DFT results

- ZnTe2O6 (Pbcn): HSE06 hybrid DFT formation energy -1.04 eV per atom
- C11H9Cl2NO5 (P-1): r²SCAN+rVV10 formation energy -0.39 eV per atom
- wurtzite-stannite Cu2MgSiS4: OFR2 formation energy -0.75 eV per atom
- Cs4Zr9N12 (P-3): r²SCAN+rVV10 formation energy -1.43 eV per atom
- BaCu2HfSe4 (I222): PET-OMAD-S (machine-learned potential) formation energy -0.95 eV per atom
- Mg2Cu2AsP (Imma): GGA-PBEsol formation energy -0.40 eV per atom
- Ag4CaAs2 (R-3m): GGA-PBEsol formation energy -0.30 eV per atom
- Al4TiO8 (C2/m): GGA-PBEsol formation energy -3.07 eV per atom
- CoTiW2S6 (P3m1): r²SCAN+rVV10 formation energy -0.96 eV per atom
- In5Zn (Cmmm): GGA-PBEsol formation energy 0.06 eV per atom
- HfCuSi (I4/mmm): r2SCAN meta-GGA formation energy -0.64 eV per atom
- TaMoS2Se2 (Pmc21): PET-MAD-S 1.6 (machine-learned potential) (remark: doubtful: it includes the strain energy of another functional's geometry) formation energy -0.98 eV per atom
- Mg2Cd2Se3Te (Cm): PET-OMAD-S (machine-learned potential) formation energy -0.76 eV per atom
- Cs2BaGe2Te4 (C2/m): HSE06 hybrid DFT formation energy -0.89 eV per atom
- Ti4ZnC3 (P63/mmc): r2SCAN meta-GGA formation energy -0.83 eV per atom
- CaPdCuGa2 (I-4m2): vdW-DF-C09 (remark: doubtful: it includes the strain energy of another functional's geometry) formation energy -0.49 eV per atom
- D022 titanium trialuminide: GGA-PBE formation energy -0.40 eV per atom [expt.: formation enthalpy = -142.3 kJ/mol (γ)]
- C10H17N3O6 (P-1): r²SCAN+rVV10 formation energy -0.26 eV per atom
- VPt7Ge2 (I4/mmm): GGA-PBEsol formation energy -0.43 eV per atom
- VAu (P4/nmm): GGA-PBEsol formation energy -0.02 eV per atom
- BaMg2Co (Cmcm): HSE06 hybrid DFT (remark: doubtful: it includes the strain energy of another functional's geometry) formation energy 0.06 eV per atom
- Cs2BaMgI2Br4 (I4/mmm): PBEsol+D3 (remark: doubtful: it includes the strain energy of another functional's geometry) formation energy -2.15 eV per atom
- WB2 (R-3m): HSE06 hybrid DFT formation energy -0.35 eV per atom
- FrCrF6 (C2/m): r²SCAN+U formation energy -2.61 eV per atom
- YZn2Ga (Amm2): DFT-LDA (remark: doubtful: it includes the strain energy of another functional's geometry) formation energy -0.48 eV per atom
- Ca3Cu7Ag2 (R-3m): r2SCAN meta-GGA formation energy -0.10 eV per atom
- LaNbPO (P4/nmm): HSE06 hybrid DFT (remark: doubtful: it includes the strain energy of another functional's geometry) formation energy -2.13 eV per atom
- Nb2Mo4Si5 (Ibam): r2SCAN meta-GGA formation energy -0.50 eV per atom
- In2GeBi2 (C2/m): PET-OMat-S (machine-learned potential) formation energy 0.14 eV per atom
- Tl2Pb2Te3 (C2/m): r²SCAN+rVV10 formation energy -0.37 eV per atom
- In2Al2SSe3 (Cm): rVV10 formation energy -0.67 eV per atom
- platinum digermanide (Pnnm): optPBE-vdW formation energy -0.30 eV per atom